| Crystal | Space group | Functional | Calculated band gap [eV] |
|---|---|---|---|
| CaGa2SnN4 | I-42m | DFT-HSE06 | 2.2 |
| Mn3O(PO4)3 | P21/m | DFT-HSE06 | 0.9 |
| Y4AuC2Bi | P-6m2 | DFT-HSE06 | 0.0 |
| Ni2F5 | C2/m | DFT-HSE06 | 1.3 |